Calculated properties

Task: estimate the HISS result for Cu2TiN2 (P-3m1).
Answer: volume of the conventional unit cell 50.43 Å³ and number of formula units Z 1

Task: estimate the MACE-MPA-0 (machine-learned potential) result for AgAl3 (Pm-3m).
Answer: volume of the conventional unit cell 66.74 Å³ and number of formula units Z 1

Task: estimate the r²SCAN result for Nb2FeSi3 (P63/mmc).
Answer: volume of the unit cell 157.6 Å³ and number of formula units Z 2

Q: What does r2SCAN+D4 give for orthorhombic I?
A: The cell volume (8 atoms) is 337.5 Å³ and the volume per atom is 42.19 Å³.

Task: estimate the r²SCAN result for MgIr₅B₄ (Immm).
Answer: volume of the unit cell (Z = 2) 241.6 Å³ and volume per atom 12.08 Å³

Task: estimate the r²SCAN result for VRhIr4 (Cmmm).
Answer: unit cell volume (Z = 2) 166.4 Å³ and volume per atom 13.87 Å³

Task: estimate the HSE result for In₃AlN₂As₂ (P3m1).
Answer: unit cell volume 158.8 Å³ and number of atoms in the cell 8

Q: What does DFT-LDA give for NaCaCdInBr6 (R3)?
A: The conventional cell volume (hexagonal axes, 30 atoms) is 866.3 Å³.

Q: What does PET-MAD-S 1.6+D3(BJ) (machine-learned potential) give for In₂SSe₂ (Imm2)?
A: The volume of the conventional unit cell (10 atoms) is 279.5 Å³.

Task: estimate the MACE-MPA-0 (machine-learned potential) result for InSc₂N₃ (Amm2).
Answer: cell volume V (Z = 4) 333.9 Å³

Task: estimate the r2SCAN+rVV10 result for SrZnSbH (P3m1).
Answer: unit cell volume (Z = 1) 83.96 Å³ and volume per atom 20.99 Å³

Task: estimate the r2SCAN+rVV10 result for TiMnSb (Pnma) (remark: doubtful).
Answer: unit-cell volume 216.3 Å³ and number of atoms in the cell 12

Task: estimate the r2SCAN+rVV10 result for Rb₄Ce₃PrS₈ (R-3m).
Answer: unit cell volume (hexagonal axes) 1422 Å³ and number of atoms in the cell 48

Task: estimate the r²SCAN result for Ca2Mn2Rh2AsP3 (C2).
Answer: cell volume 319.9 Å³, number of formula units Z 2 and volume per atom 15.99 Å³

Q: What does r²SCAN give for Hf2ZrTi2Os5Ir5Al5 (P4mm)?
A: The unit-cell volume (20 atoms) is 297.0 Å³.

Q: What does GGA-PBE give for BaPSe₃ (P2₁/c)?
A: The unit-cell volume (Z = 4) is 603.4 Å³ and the volume per atom is 30.17 Å³.

Q: What does GGA-PBEsol give for PbSnSSe (R3m)?
A: The unit cell volume (hexagonal axes) is 311.7 Å³ and the number of atoms in the cell is 12.

Q: What does r²SCAN give for TaNbMoP₃ (P3m1)?
A: The cell volume (Z = 1) is 92.30 Å³ and the volume per atom is 15.38 Å³.

Task: estimate the DFT-LDA result for Hg₃BiClI₂ (Pm).
Answer: unit cell volume 232.8 Å³ and number of formula units Z 1

Task: estimate the r2SCAN+U result for RbScO₂ (R-3m).
Answer: cell volume (hexagonal axes) 197.6 Å³, number of formula units Z 3 and volume per atom 16.47 Å³

Task: estimate the GGA-PBEsol result for BaMgAu₂Zn₂ (P-3m1).
Answer: cell volume V 131.2 Å³, number of atoms in the cell 6 and volume per atom 21.87 Å³

Q: What does r2SCAN+rVV10 give for NaGeCl₃ (R3c)?
A: The unit cell volume (hexagonal axes) is 835.5 Å³ and the number of formula units Z is 6.

Q: What does r2SCAN+rVV10 give for PbClI (P3m1)?
A: The conventional cell volume is 108.6 Å³, the number of atoms in the cell is 3 and the volume per atom is 36.21 Å³.

Q: What does r²SCAN give for W35C37 (Cm)?
A: The conventional cell volume is 1499 Å³, the number of formula units Z is 2 and the volume per atom is 10.41 Å³.